the silver palladium fluoride Ag4PdF5 in I4/m, no. 87 was studied in r²SCAN, where its distance to the convex hull equals 38 meV atom⁻¹, its cohesive energy Ec equals 3.12 eV per atom, its DOS(EF) equals 0.12 per eV per atom, its unenhanced Sommerfeld coefficient γ equals 2.8 mJ/(mol K²) and its crystallographic density Dx equals 7.16 g/cm^3.
the scandium hafnium nitride ScHf5N6 in C2/m, no. 12 was studied in r²SCAN, where its distance to the convex hull equals 14 meV atom⁻¹, its cohesive energy Ec equals 7.35 eV per atom, its DOS(EF) equals 0.28 per eV per atom, its unenhanced Sommerfeld coefficient γ equals 7.9 mJ/(mol K²), its crystallographic density Dx equals 12.26 g/cm^3 and its formation enthalpy with spin-orbit coupling equals -1.963 eV per atom.
Within r²SCAN, HfTi2Zn in P4/mmm is found to have a distance to the convex hull of 56 meV atom⁻¹, a cohesive energy Ec of 4.39 eV per atom, a DOS(EF) of 0.79 per eV per atom, an unenhanced Sommerfeld coefficient γ of 7.48 mJ/(mol K²), a crystallographic density Dx of 8.06 g/cm^3 and a formation enthalpy with spin-orbit coupling of -0.091 eV per atom.
Within r2SCAN+rVV10, the potassium lutetium antimonide K3LuSb2 in Ibam, no. 72 is found to have a heat capacity at 50 K and constant volume of 85.2 J/(mol K), a heat capacity at 100 K and constant volume of 126.6 J/(mol K), a heat capacity at 200 K and constant volume of 143.4 J/(mol K), a heat capacity at 298 K and constant volume of 146.4 J/(mol K), a heat capacity at 600 K and constant volume of 148.8 J/(mol K) and a heat capacity at 1000 K and constant volume of 149.4 J/(mol K).
Hf2PNS in P3m1, no. 156 was studied in PET-MAD, harmonic, on a structure that the potential relaxed and DFT didn't, where its ω_upper/ω_lower of the lowest phonon gap (MLIP, 1 if none) equals 1, its zero-point vibrational energy (ZPVE) from a machine-learning interatomic potential equals 50.5 meV atom⁻¹ and its vibrational contribution to the entropy at T = 298 K (ML potential) equals 130.5 J/(mol K).
Ca3Sn2N2 in P21/m was studied in r²SCAN, where its distance to the convex hull equals 48 meV atom⁻¹, its cohesive energy Ec equals 3.95 eV per atom, its DOS(EF) equals 0.17 per eV per atom, its unenhanced Sommerfeld coefficient γ equals 2.87 mJ/(mol K²), its crystallographic density Dx equals 4.26 g/cm^3 and its formation enthalpy with spin-orbit coupling equals -0.760 eV per atom.
the V-Sn compound VSn in P6/mmm, no. 191 was studied in PBEsol+DMFT, where its electronic specific heat coefficient Cel/T equals 7.358 mJ/(mol K²).
ScNb2Mn9 in C2/m was studied in r²SCAN, where its cohesive energy Ec equals 3.83 eV per atom, its DOS(EF) equals 0.63 per eV per atom, its unenhanced Sommerfeld coefficient γ equals 17.8 mJ/(mol K²) and its crystallographic density Dx equals 6.65 g/cm^3.
the scandium iron silicide ScFe3Si2 in P6/mmm, no. 191 was studied in r²SCAN, where its distance to the convex hull equals 5 meV atom⁻¹, its cohesive energy Ec equals 5.03 eV per atom, its DOS(EF) equals 0.17 per eV per atom, its unenhanced Sommerfeld coefficient γ equals 2.40 mJ/(mol K²) and its crystallographic density Dx equals 5.54 g/cm^3.
the Ru-Al compound RuAl2 in Fm-3m, no. 225 was studied in PBEsol+DMFT, where its electronic specific heat coefficient Cel/T equals 3.279 mJ/(mol K²).
Within r²SCAN, BaCrSe2F in P21/m is found to have a heat capacity at 50 K and constant volume of 40.5 J/(mol K), a heat capacity at 100 K and constant volume of 79.0 J/(mol K), a heat capacity at 200 K and constant volume of 107.5 J/(mol K), a heat capacity at 298 K and constant volume of 116.0 J/(mol K), a heat capacity at 600 K and constant volume of 122.5 J/(mol K) and a heat capacity at 1000 K and constant volume of 124.0 J/(mol K).
Within r²SCAN, the Ba-Ir-In compound BaIr2In9 in P6/mmm, no. 191 is found to have a S_vib at 50 K of 107 J/(mol K), a S_vib at 100 K of 250 J/(mol K), a S_vib at 200 K of 434 J/(mol K), a S_vib at 298 K of 550 J/(mol K), a S_vib at 600 K of 756 J/(mol K) and a S_vib at 1000 K of 908 J/(mol K).